Computed values

chalcopyrite AlCuSe₂
functional: ensemble Monte Carlo (on r2SCAN's valleys corrected by HSE06)
average electron velocity over the first 50 nm at 100 kV/cm: 3.28 10⁷ cm/s
electron drift velocity at 100 kV/cm: 1.10 10⁷ cm/s